First-principles data

* orthorhombic ScTi2N (space group Cmmm, no. 65): r²SCAN with the coupling to phonons Sommerfeld coefficient γ in r2SCAN 12.67 mJ/(mol K²)
* orthorhombic YCoGa3Ge (space group Cmcm, no. 63): r²SCAN with the coupling to phonons Sommerfeld coefficient γ in r2SCAN 5.75 mJ/(mol K²)
* cubic CaMgAl4 (space group F-43m, no. 216): r²SCAN with the coupling to phonons Sommerfeld coefficient γ in r2SCAN 9.17 mJ/(mol K²)
* tetragonal Ti2Pt9Sn (space group P4/mmm, no. 123): r²SCAN with the coupling to phonons Sommerfeld coefficient γ in r2SCAN 9.11 mJ/(mol K²)
* cubic Ni3Sn7 (space group Im-3m, no. 229): r²SCAN with the coupling to phonons Sommerfeld coefficient γ in r2SCAN 23.89 mJ/(mol K²)
* Zr2Sb (space group I4/mmm): r²SCAN with the coupling to phonons Sommerfeld coefficient γ in r2SCAN 5.81 mJ/(mol K²)